crystal, symmetry, functional, computed band gap with SOC [eV], experimental value
Tl4CaPu3O12, Im-3m, r2SCAN+U, 0.93, -
monoclinic Hf1 Ni2 P4 Pd2 Zr2, "Pm, monoclinic", HSE06, 0.00, -
hexagonal Al3 Ir1 Ni1 Rh1 Zr3, "P-6, hexagonal", r²SCAN, 0.00, -
orthorhombic Ir1 Ru5 Sc6, "Immm, orthorhombic", r²SCAN, 0.00, -
trigonal As1 Hf1 Li2 P1, "P3m1, trigonal", r²SCAN, 0.00, -
orthorhombic Ba3 O1 Sn1, "Imma, orthorhombic", HSE06, 0.00, -
cubic Al16 Ir7 Ti6, "Fm-3m, cubic", r²SCAN, 0.00, -
cubic C1 Ru3 Th1, "Pm-3m, cubic", r²SCAN, 0.00, -
cubic Hf1 Nb2 Ta1, "Fm-3m, cubic", r²SCAN, 0.00, -
Sr3Hf2ZrAs6, C2/m, HSE06, 0.00, -
orthorhombic C1 Ta2, "Pnnm, orthorhombic", r²SCAN, 0.00, "C1 Ta2 (hexagonal L'3 type, P63/mmc): band gap 0 eV (a metal, no gap)"
tetragonal Mg2 Rh5 Sb1 Si2, "P4/mbm, tetragonal", HSE06, 0.00, -